tetragonal Ca₅SbAs₂ (space group I4/mcm, tetragonal) by GGA-PBE → conventional cell volume 907.2 Å³, number of atoms in the cell 32
Ni4ZnCuAl2 (space group Cmmm) by HSE → unit-cell volume (16 atoms) 184.8 Å³
BiIn7Sb2Te6 (space group C2) by r²SCAN → volume of the unit cell 1170 Å³, number of formula units Z 2, volume per atom 36.55 Å³
tetragonal CoNiZn₂ (space group P4/mmm, tetragonal) by TM → unit cell volume (Z = 1) 46.48 Å³
BeO (space group P42/mnm) by DFT-LDA → unit cell volume 55.70 Å³, number of formula units Z 4, volume per atom 6.962 Å³
Fe3C4H6S3 (space group C2/m) by r²SCAN → unit cell volume (64 atoms) 915.2 Å³
PdAgC2 (space group R-3m) by TM → unit-cell volume (hexagonal axes, 12 atoms) 148.6 Å³, volume per atom 12.38 Å³
orthorhombic FeNiPt (space group Cmcm, orthorhombic) by r²SCAN → cell volume 154.0 Å³, number of atoms in the cell 12
VTcB2 (space group I41md) by r²SCAN → cell volume V 149.3 Å³, number of atoms in the cell 16, volume per atom 9.330 Å³
orthorhombic NiPdZn₁₀ (space group Imm2, orthorhombic) by r²SCAN → unit cell volume 323.7 Å³, number of atoms in the cell 24
tetragonal TiPd₆Ag (space group P4/mmm, tetragonal) by r²SCAN → volume of the unit cell (8 atoms) 121.0 Å³
cubic KSrRhH₆ (space group F4̄3m, cubic) by r2SCAN+D3(BJ)-ATM → volume of the unit cell 453.8 Å³, number of formula units Z 4
orthorhombic SrLaPd₂Ge₄ (space group Amm2, orthorhombic) by r²SCAN → volume of the conventional unit cell (Z = 2) 342.9 Å³
monoclinic In₃AlGa₂P₆ (space group C2/m, monoclinic) by HSE → unit cell volume 443.9 Å³, number of atoms in the cell 24, volume per atom 18.50 Å³
wolframite-type magnesium molybdate (space group P2/c, monoclinic) by GGA-PBEsol → unit cell volume 130.4 Å³, number of formula units Z 2
Ta4V3 (space group P6/mmm) by PET-OMAD-S (machine-learned potential) → unit cell volume 110.6 Å³, number of formula units Z 1
K2Zn2O3 (space group P21/c) by r²SCAN → cell volume (14 atoms) 207.1 Å³
c-elemental silicon by GGA-PBE → volume of the conventional unit cell (8 atoms) 164.1 Å³
cubic calcium difluoride by PET-MAD (a learned potential that was trained on r2SCAN), at its own relaxed structure and not DFT's → conventional cell volume 162.0 Å³, number of atoms in the cell 12
hexagonal TaW₂MoS₈ (space group P6̄m2, hexagonal) by PBE+D3(BJ) → unit-cell volume 212.3 Å³, number of atoms in the cell 12, volume per atom 17.69 Å³
D0c Pt₃Al by GGA-PBEsol → volume of the conventional unit cell (16 atoms) 232.7 Å³
orthorhombic Pb₃SnS₂Se₂ (space group Cmmm, orthorhombic) by PBE0+SOC → cell volume 438.3 Å³, number of formula units Z 2
trigonal Hg₃ZnS₂Se₂ (space group P3m1, trigonal) by r²SCAN → cell volume (8 atoms) 209.0 Å³
cubic strontium difluoride (space group Fm3̄m, cubic) by r2SCAN+rVV10 → conventional cell volume 192.5 Å³, number of atoms in the cell 12